Simulation summary

Ag2HgGeF8 (P2/m) by r²SCAN → valence-band separation E_v1 − E_v2 0.03 eV
CaGa4O7 (Pmn21) by r²SCAN → refractive index for polarisation parallel to the a-axis 1.759, refractive index for light polarized along the b axis 1.751, n (E ∥ c) 1.767
TaSi2 (I4/mmm) by PBEsol + SOC → temperature coefficient of resistivity at room temperature 0.40 % per K, electrical resistivity at 77 K 1.0 micro-ohm cm, 8 nm wire resistivity at room temperature along the best of three axes 27 micro-ohm cm, current-weighted MFP at room temperature 14 nm, Drude momentum relaxation time at room temperature 16 fs, Wiedemann–Franz electronic thermal conductivity at room temperature 73 W/m·K
Be2Zn3S4Te (R3m) by HSE → computed lowest direct band-gap energy E_dir 2.383 eV
ordered CdTe0.75S0.25 (Pmm2) by r2SCAN and r2SCAN+rVV10 (remark: signs depend on the cell's orientation) → ionic contribution to the electro-optic coefficient r42 0.80 pm/V, ionic contribution to the electro-optic coefficient r23 0.50 pm/V, ionic contribution to the electro-optic coefficient r51 -0.75 pm/V, ionic contribution to the electro-optic coefficient r13 -0.77 pm/V, ionic contribution to the electro-optic coefficient r33 -0.05 pm/V
ordered Ga0.5Al0.5P (P-4m2) by r²SCAN → maximum longitudinal piezoelectric stress coefficient 0.08 C m⁻², piezoelectric coefficient d_33 maximized over crystal orientation 0.6 pC/N, maximum shear piezoelectric coefficient d 1.0 pC/N, unsigned hydrostatic piezo coefficient d_h 0.0 pC/N, maximum longitudinal piezoelectric voltage coefficient 6.0 mV m/N, largest squared electromechanical coupling coefficient for thickness vibration 0.0 %
amorphous Nb0.78Ta0.15Ti0.07O2.465 by r2SCAN+rVV10 (remark: a learned potential made the glass; this method failed its lab check; its conductivities tend to be low) → κ_AF at 600 K 0.870 W/m·K
TiSi(111)/Si(001), Cu interstitial at the interface, 1.12×10¹⁴ per cm² by HSE (remark: another sort of site lies lower; a nearly equal site gives another shift; an idealized interface; the same calculation in r2SCAN failed its lab check) → Φ_Bn 0.39 eV, p-type Schottky barrier height 0.76 eV
Cu2Si2As3P (Pmn21) by r²SCAN → current spin polarization (I_maj − I_min)/(I_maj + I_min) 0.00 %, smallest principal plasma frequency 2.77 eV, highest Drude plasma frequency along any direction 3.91 eV, ρ_0λ 21.4 10⁻¹⁶ Ω m², resistivity times electron mean free path along the axis where the product is smallest 15.3 10⁻¹⁶ Ω m², ρ_0λ along the worst transport axis 28.3 10⁻¹⁶ Ω m²
Tl2Cu3Br8 (C2/m) by r2SCAN+U+rVV10 → ε′(633 nm) -0.04, imaginary part of the dielectric constant at a wavelength of 633 nm 3.9
Ag2AuGe (F-43m) by r²SCAN → formation energy per atom 0.10 eV atom⁻¹
MgPt4In3 (I4/mmm) by r²SCAN → ⟨q_Bader⟩(Mg) 1.64 e, ⟨q_Bader⟩(Pt) -1.05 e, ⟨q_Bader⟩(In) 0.86 e
RuGa2Al6 (P-62m) by HSE → formation energy per atom -0.27 eV atom⁻¹
MgIn4Sn4 (I4/mmm) by r²SCAN → 5s-projected electron count per In site in the occupied bands 1.4, mean energy of the filled indium 5s states measured from the Fermi level -4.48 eV, 5p-projected electron count per In site in the occupied bands 1.7, mean energy of the filled indium 5p states measured from the Fermi level -3.90 eV, 5s-projected electron count per Sn site in the occupied bands 1.6, mean energy of the filled tin 5s states measured from the Fermi level -6.59 eV
MgInGaSe4 (I-4), at 600 K by r2SCAN+rVV10 → κ_L along a in a single 100 nm grain 1.3 W/m·K, grain-interior phonon thermal conductivity parallel to b at 100 nm grain size 1.3 W/m·K, κ_L along c in a single 100 nm grain 2.0 W/m·K
β-calcium pentafluoroaluminate by r²SCAN → C44 48.3 GPa, C55 28.7 GPa, C66 70.7 GPa, C15 4.9 GPa, C25 8.9 GPa, C35 -18.5 GPa
ZrS3/SnS heterobilayer by r2SCAN+rVV10 with HSE06 band edges (remark: this method failed a lab check: barrier for holes) → hole barrier from the bottom layer into the top layer 1.40 eV
silicon monosulfide (Cmc21) by r2SCAN+rVV10 and r2SCAN (remark: signs depend on the cell's orientation) → piezoelectric coefficient e15 -0.03 C m⁻², piezoelectric coefficient e24 0.01 C m⁻², piezoelectric coefficient e31 0.01 C m⁻², piezoelectric coefficient e32 -0.11 C m⁻², piezoelectric coefficient e33 -0.38 C m⁻²
P42/mnm MoO2(100) on P-421m BaSe3(100) by r2SCAN+rVV10 → shortest film–substrate distance 2.44 angstrom, interfacial dipole 0.920 eV
KCrTeO6 (P312) by r²SCAN → first-neighbor distance r(Cr–O) 1.86 angstrom, first-neighbor distance r(Te–O) 1.93 angstrom, first-neighbor distance r(K–O) 2.77 angstrom
KZnIn6 (P4/mmm) by r²SCAN → Zn 3d PDOS at E_F (states/eV/Zn atom) 0.004, In 5s PDOS at E_F (states/eV/In atom) 0.043, In 5p PDOS at E_F (states/eV/In atom) 0.24
YCoAl2 (Cmcm), +0.5% uniaxial strain along [100] by PET-OMat-S (machine-learned potential) → strain-induced change in total energy 0.109 meV/atom, uniaxial stress σ (positive in tension) 0.383 GPa
Mn2OF3 (Pnma) by r2SCAN+U → electron density-of-states effective mass 16 m_e, effective density of states in the conduction band at room temperature 1.6e+21 per cm³, energy of the next same-spin conduction band above the lowest conduction band 0.00 eV, effective mass of holes 7.4 m_e, m_h* (DOS) 7.9 m_e, hole effective density of states (Nv) at room temperature 5.6e+20 per cm³
ordered Hf0.4Zr0.6N (I4/mmm) by r²SCAN → formation energy per atom -1.99 eV atom⁻¹
SnTeSe (C2/m), at 300 K by r2SCAN+rVV10 → a-axis lattice thermal conductivity 1.6 W/m·K, phonon thermal conductivity along b 4.5 W/m·K, LTC along the c-axis 4.3 W/m·K
rutile MnF2 (P42/mnm) by vdW-DF-cx → K_0 89 GPa [experiment: bulk modulus 86 GPa]
CsCl-type PrHg by r²SCAN → first-neighbor distance r(Pr–Hg) 3.33 angstrom
L10 VIr (P4/mmm) by GGA-PBEsol → electronic DOS in a window of about ±0.4 eV centered on the Fermi energy 1.058 states/eV per atom
Fe5CoGa2 (Pbam) by r2SCAN + SOC → local orbital moment on Co for spin quantisation along the a axis 0.071 μB, Co orbital magnetic moment (spin quantization axis along b) 0.070 μB
W3MoTe6Se2 (P-6m2), at 300 K by r2SCAN+rVV10 → median group speed of heat-carrying modes in the direction of best heat conduction 1.9 km/s, median lifetime of phonons carrying heat along the best-conducting direction 49 ps
FeScO3 (P63/mmc) by r2SCAN+U shifted to the HSE06 gap → direct absorption edge (α = 1 μm⁻¹) 3.20 eV, computed E_onset − E_g 0.16 eV, direct absorption edge (α = 10 μm⁻¹) 4.38 eV, direct absorption coefficient at 589 nm 0.00 per μm, ideal solar conversion efficiency of a 0.5 micron thick PV cell without phonon-assisted absorption 2.6 %
SrLu2S2H4 (I4/mmm) by PBEsol+D3(BJ)+SOC → volume 13.5 A^3/atom